Simulation summary

Q: What does PBE+U give for monoclinic Ca3ScMnO6 [C2/c]?
A: The unit cell volume (44 atoms) is 550.4 Å³.